Formula	Theory	Dipole-induced potential shift at the interface [eV]
lead selenide (100) [Fm-3m]/boron arsenide (100) [F-43m]	r2SCAN+rVV10	-0.701
YGa2(0001) [P6/mmm]/rubidium hexachlorostannate (111) [Fm-3m]	r2SCAN+rVV10	0.45